Simulation summary

| compound | space group | case | method | γ_el [mJ/(mol K²)] |
|---|---|---|---|---|
| Ni3Mg2Si Laves phase | - | [0001] axis strained uniaxially by -1% | PBEsol+DMFT | 6.414 |
| WTiS2Te2 | #187 | - | PBEsol+DMFT | 6.522 |
| Ta-Nb-W-Ru compound TaNbWRu3 | #99 | - | PBEsol+DMFT | 14.352 |
| CoCuInBi | Pmn21 | - | PBEsol+DMFT | 7.764 |